Crystal; Space group; Case; Method; Result
Li2HgSnTe4; I-4; temperature: 300, carriers: electrons, doping: 19; r²SCAN; "mobility of electrons at 300 K by AMSET along the second-best axis 30 cm²/(V s); conductivity with 10¹⁹ electrons per cm³ at 300 K by AMSET 80 S/cm; electrons' deformation potential 1.1 eV"
MgZnTe2; I-42d; temperature: 300, carriers: electrons, doping: 19; r²SCAN; "mobility of electrons at 300 K by AMSET along the second-best axis 320 cm²/(V s); conductivity with 10¹⁹ electrons per cm³ at 300 K by AMSET 450 S/cm; electrons' deformation potential 5.5 eV; electronic permittivity, as AMSET was given it 6.2"
sulvanite-type copper vanadium telluride; -; temperature: 300, carriers: electrons, doping: 19; r²SCAN; "mobility of electrons at 300 K by AMSET along the second-best axis 20 cm²/(V s); share of polar phonons in the pure crystal's scattering of electrons at 300 K 83 %; rate at which polar phonons scatter electrons in the pure crystal at 300 K 29.5 per ps; mobility with 10¹⁹ electrons per cm³ at 300 K by AMSET 11 cm²/(V s); conductivity with 10¹⁹ electrons per cm³ at 300 K by AMSET 18 S/cm; peak figure of merit with electrons at 300 K for an assumed lattice 0.70"